Calculated properties

Formula; Symmetry; Theory; Pressure coefficient dω/dp of the highest optical phonon [cm-1/GPa]; Grüneisen parameter γi of the highest-wavenumber mode; Minimum mode Grüneisen parameter for frequencies at or above 50 cm-1; B [GPa]
CuAl3P2Se2; P-4m2; r2SCAN meta-GGA; 5.3; 0.94; -1.1; 81